Crystal; Symmetry; Functional; Remark; Result
GaB2F7; P1; r²SCAN+D4; -; "unit cell volume 135.6 Å³; number of formula units Z 1; volume per atom 13.56 Å³"
tetragonal Ba1 O2 S1 Sn1; No. 123; PBE+D3; -; "unit cell volume 92.93 Å³; number of formula units Z 1; volume per atom 18.59 Å³"
monoclinic Br14 Pb5 Sr3 Te1; No. 8; HSE06+D3; -; unit cell volume (46 atoms) 1380 Å³
cubic Fe3 Nb1; No. 221; DFT (r2SCAN); doubtful; "unit cell volume (Z = 1) 51.55 Å³; volume per atom 12.89 Å³"
cubic Ag1 Cd1 In1 Lu1; No. 216; DFT (r2SCAN); -; unit cell volume (Z = 4) 339.0 Å³
cubic Ca1 Te1; No. 221; DFT (LDA); -; "unit cell volume 55.69 Å³; number of atoms in the cell 2"
RbNa2Bi; Fm-3m; r²SCAN+rVV10; -; unit cell volume (Z = 4) 502.2 Å³
orthorhombic Au6 Cu1 Zn5; No. 65; DFT (r2SCAN); -; unit cell volume (24 atoms) 369.8 Å³
Zn2PBr; I-42d; mBEEF; -; "unit cell volume 388.2 Å³; number of formula units Z 4"
RbZn2Sb2; I4/mmm; DFT-PBE; -; "unit cell volume 298.3 Å³; number of formula units Z 2"
orthorhombic C3 Ge7; No. 44; PET-MAD-S 1.6 (machine-learned potential); -; "unit cell volume 314.7 Å³; number of formula units Z 2"
monoclinic Fe1 Nb1 Ti2 V2; No. 12; PET-OMat-S (machine-learned potential); -; "unit cell volume (12 atoms) 183.1 Å³; volume per atom 15.26 Å³"
rhombohedral Ca1 N2 Ta1; No. 166; BEEF-vdW; -; unit cell volume (hexagonal axes, 12 atoms) 147.0 Å³
rhombohedral Ag2 Mg4 Pd1; No. 166; DFT (r2SCAN); -; "unit cell volume (hexagonal axes) 401.5 Å³; number of formula units Z 3"
orthorhombic Ge1 Y6 Zn5; No. 65; DFT (r2SCAN); -; "unit cell volume 541.0 Å³; number of atoms in the cell 24"
monoclinic Ge3 N8 Sn3; No. 6; PET-OMat-S (machine-learned potential); -; "unit cell volume 208.0 Å³; number of formula units Z 1"
tetragonal Au4 In3 Zn1; No. 123; GAM; -; unit cell volume (8 atoms) 164.6 Å³
NaIn3I8; C2/m; r²SCAN+rVV10; -; unit cell volume (24 atoms) 1054 Å³
rhombohedral Cd1 Cs2 K2 P2; No. 166; DFT (r2SCAN); -; "unit cell volume (hexagonal axes) 863.8 Å³; number of formula units Z 3; volume per atom 41.13 Å³"
monoclinic Al1 As1 In1 Sb1; No. 6; DFT-PBE; -; "unit cell volume 238.0 Å³; number of formula units Z 2"
tetragonal Na1 Np1 O4 Rb1; No. 107; DFT (r2SCAN); -; "unit cell volume 255.4 Å³; number of formula units Z 2"
marcasite FeS2; Pnnm; DFT (r2SCAN); -; unit cell volume (Z = 2) 80.83 Å³
K3AuS; Pm-3m; DFT (r2SCAN); -; "unit cell volume 212.5 Å³; number of formula units Z 1"
rhombohedral Mg1 Se2 Zn1; No. 166; DFT-PBE; -; "unit cell volume (hexagonal axes) 241.9 Å³; number of formula units Z 3; volume per atom 20.16 Å³"
CsAuSiSe3; C2/m; r²SCAN+rVV10; -; "unit cell volume (24 atoms) 751.4 Å³; volume per atom 31.31 Å³"
sidorenkite (Na₃MnCPO₇); -; MACE-MPA-0 (machine-learned potential); -; "unit cell volume 326.5 Å³; number of atoms in the cell 26"
monoclinic In3 Rh7; No. 11; DFT (r2SCAN); -; unit cell volume (Z = 2) 309.6 Å³
CsTaNiS3; P21/m; DFT (r2SCAN); -; "unit cell volume 271.6 Å³; number of formula units Z 2; volume per atom 22.63 Å³"
orthorhombic La1 Lu1 O3; No. 62; HSEsol; -; "unit cell volume (Z = 4) 286.0 Å³; volume per atom 14.30 Å³"
hexagonal Ru1 Te1 Th2; No. 194; DFT-PBE; -; "unit cell volume 232.2 Å³; number of atoms in the cell 8"
monoclinic Al2 Ga1 In1 P2 Sb2; No. 6; hybrid DFT (HSE06); -; "unit cell volume 206.6 Å³; number of atoms in the cell 8"
rhombohedral Li1 Mg1 O6 Ta1 Ti1; No. 146; DFT (r2SCAN); -; "unit cell volume (hexagonal axes) 311.7 Å³; number of formula units Z 3"